Calculations on cubic TiAgZn₂ (space group Fm3̄m, cubic) with HSE12 yield a cell volume (Z = 4) of 246.5 Å³.
Calculations on monoclinic AgAlGeS₄ (space group C2, monoclinic) with r2SCAN yield a cell volume (Z = 6) of 950.0 Å³.
Calculations on CsGaPH (space group P3m1) with r2SCAN yield a cell volume (Z = 1) of 92.25 Å³.
Calculations on trigonal BiNi₂O₆ (space group P3̄1m, trigonal) with r²SCANh yield a cell volume (Z = 1) of 93.60 Å³ and a volume per atom of 10.40 Å³.
Calculations on monoclinic Ga₄PAs₂Sb (space group Cm, monoclinic) with PET-MAD-S 1.6+D3(BJ) (machine-learned potential) yield a cell volume (16 atoms) of 371.1 Å³ and a volume per atom of 23.19 Å³.
With r²SCAN, at 300 K with vibrations, we obtain for zinc-blende BeTe a cell volume (8 atoms) of 183.3 Å³.
With r²SCAN+U, we obtain for triclinic CrVO₃(PO₄) (space group P1, triclinic) a cell volume (Z = 1) of 117.5 Å³.
With PBEsol, we obtain for hexagonal Zr₆IrSe₂ (space group P6̄2m, hexagonal) a cell volume (Z = 1) of 175.0 Å³.